Calculated properties

Task: estimate the DFT (PBEsol) result for Pb2ZrSnO6 (No. 38).
Answer: volume of the unit cell 282.9 Å³, number of formula units Z 2 and volume per atom 14.14 Å³

Task: estimate the DFT (PBE) result for ScInGa2O6 (No. 146).
Answer: volume of the unit cell (hexagonal axes) 338.3 Å³, number of atoms in the cell 30 and volume per atom 11.28 Å³